{"formula": "HgMgS2", "sg": "#115", "case": "2 GPa", "xc": "DFT (LDA)", "average volume per atom [Å^3/atom]": 22}
{"formula": "Zr3Hf5Sc", "sg": "#193", "xc": "DFT-r2SCAN", "unscreened plasma frequency [eV]": 3.07, "square root of the mean-square Fermi velocity [×10⁵ m/s]": 3.86, "product of electrical resistivity ρ and carrier mean free path λ [×10⁻¹⁶ Ω m²]": 22.5, "lowest plasma frequency ωp [eV]": 2.63, "largest intraband plasma frequency [eV]": 3.80, "figure of merit ρλ along the optimal transport axis [×10⁻¹⁶ Ω m²]": 17.4}
{"formula": "spinel zinc ferrite", "sg": "#227", "xc": "r²SCAN+U", "bulk modulus K [GPa]": 184, "measured": "bulk modulus 178 GPa (spinel, powder, 298 K, isothermal, 3rd-order Birch-Murnaghan fit, K' free, high-pressure X-ray diffraction)"}
{"formula": "WGd2O6", "sg": "#19", "xc": "DFT-r2SCAN", "calculated smallest valence-to-conduction band separation at the same k-point [eV]": 3.80, "calculated band gap including spin-orbit coupling [eV]": 3.72}
{"formula": "Mg3Sc2La", "sg": "#123", "xc": "DFT-r2SCAN", "average volume of lanthanum atoms by Bader partitioning [Å3]": 32.5, "average volume of scandium atoms by Bader partitioning [Å3]": 19.2, "average volume of magnesium atoms by Bader partitioning [Å3]": 28.0}
{"formula": "InCaP", "sg": "#62", "xc": "DFT-HSE06", "calculated band gap [eV]": 0.4}
{"formula": "ZnMgGe", "sg": "#129", "xc": "DFT-r2SCAN", "imaginary part of the interband dielectric function at 0.5 eV": 17, "imaginary part of the interband dielectric function at 0.75 eV": 12, "imaginary part of the interband dielectric function at 1 eV": 10, "imaginary part of the interband dielectric function at 1.25 eV": 6.2, "imaginary part of the interband dielectric function at 1.5 eV": 4.8, "imaginary part of the interband dielectric function at 2 eV": 12}
{"formula": "NiFe4Ti5", "sg": "#123", "xc": "DFT-r2SCAN", "bulk modulus K [GPa]": 125}
{"formula": "Al5Ni2V", "sg": "#139", "xc": "DFT-r2SCAN", "mean interband ε″ (800–2500 nm)": 24}
{"formula": "BaCaGeSe4", "sg": "P21/m", "xc": "r²SCAN+rVV10", "Ba-site Vzz [×10²¹ V/m²]": 4.73, "ηQ(Ba)": 0.95, "Ba quadrupolar coupling constant CQ (absolute value) [MHz]": 27.0, "highest ν_NQR(Ba) [MHz]": 15.4, "Ca-site Vzz [×10²¹ V/m²]": 1.75, "ηQ(Ca)": 0.76}
{"formula": "C12H11NO3S2", "sg": "#2", "xc": "r²SCAN+rVV10 shifted to the HSE06 gap", "calculated absorption onset energy minus bandgap [eV]": 0.10, "energy at which direct absorption first reaches 10 per micrometre [eV]": 2.21, "linear absorption coefficient (direct transitions, 589 nm) [per μm]": 7.6, "theoretical maximum power conversion efficiency of a 0.5 μm thick solar cell from direct absorption [%]": 24.2}
{"formula": "Li2FeBr4", "sg": "Cmmm", "xc": "r²SCAN+U", "average electron effective mass [m0]": 15.00}